DFT results

SrSn2Te3 (Immm) was studied in r2SCAN+rVV10, where its elastic constant (C11) equals 73.2 GPa, its elastic constant (C12) equals 5.2 GPa, its elastic constant (C13) equals 44.8 GPa, its elastic constant (C22) equals 117 GPa, its elastic constant (C23) equals 6.5 GPa and its elastic constant (C33) equals 75.9 GPa.

Within r²SCAN, the yttrium bismuth oxide Y3BiO7 (P-1) is found to have an elastic constant (C24) of 3.2 GPa, an elastic constant (C25) of 2.6 GPa, an elastic constant (C26) of 9.4 GPa, an elastic constant (C34) of 7.2 GPa, an elastic constant (C35) of -13.4 GPa and an elastic constant (C36) of 8.5 GPa.

Within r²SCAN, Ru3PdGa4 (Pmmm) is found to have an elastic constant (C11) of 328 GPa, an elastic constant (C12) of 156 GPa, an elastic constant (C13) of 139 GPa, an elastic constant (C22) of 341 GPa, an elastic constant (C23) of 149 GPa and an elastic constant (C33) of 326 GPa.

Cu2HgSnTe3S (Cm) was studied in r2SCAN+rVV10, where its elastic constant (C11) equals 86.8 GPa, its elastic constant (C12) equals 30.5 GPa, its elastic constant (C13) equals 48.4 GPa, its elastic constant (C22) equals 91.0 GPa, its elastic constant (C23) equals 47.3 GPa and its elastic constant (C33) equals 74.0 GPa.

TaMo2Te6 (C2/m) was studied in r2SCAN+rVV10, where its elastic constant (C46) equals 15.2 GPa.

Ho2(C2O4)(HPO3)2·4H2O (P-1) was studied in r²SCAN, where its elastic constant (C24) equals 8.9 GPa, its elastic constant (C25) equals 2.8 GPa, its elastic constant (C26) equals -15.2 GPa, its elastic constant (C34) equals 7.7 GPa, its elastic constant (C35) equals 13.6 GPa and its elastic constant (C36) equals -3.3 GPa.

Within r²SCAN, the tin tantalum selenide SnTaSe2 (P63/mmc) is found to have an elastic constant (C11) of 137 GPa, an elastic constant (C12) of 41.8 GPa, an elastic constant (C13) of 20.3 GPa, an elastic constant (C33) of 166 GPa and an elastic constant (C44) of 10.0 GPa.

Within r2SCAN+rVV10, Ta2SiTe4 (P21/c) is found to have an elastic constant (C11) of 154 GPa, an elastic constant (C12) of 40.8 GPa, an elastic constant (C13) of 9.0 GPa, an elastic constant (C22) of 162 GPa, an elastic constant (C23) of 12.8 GPa and an elastic constant (C33) of 36.7 GPa.

Within r²SCAN, intermetallic YRh2Al10 (Cmcm) is found to have an elastic constant (C44) of 70.5 GPa, an elastic constant (C55) of 78.0 GPa and an elastic constant (C66) of 72.9 GPa.

Within r2SCAN+rVV10, C18H20Cd2N10O12 (P-1) is found to have an elastic constant (C24) of 7.6 GPa, an elastic constant (C25) of -6.3 GPa, an elastic constant (C26) of 12.2 GPa, an elastic constant (C34) of 5.5 GPa, an elastic constant (C35) of -9.2 GPa and an elastic constant (C36) of -0.5 GPa.

Within r²SCAN, intermetallic WNi5Cu2 (I4/mmm) is found to have an elastic constant (C11) of 302 GPa, an elastic constant (C12) of 187 GPa, an elastic constant (C13) of 184 GPa, an elastic constant (C33) of 278 GPa, an elastic constant (C44) of 120 GPa and an elastic constant (C66) of 134 GPa.

Within r2SCAN+rVV10, C10H14CdN4O4 (P-1) is found to have an elastic constant (C45) of 0.6 GPa, an elastic constant (C46) of -1.2 GPa and an elastic constant (C56) of 2.7 GPa.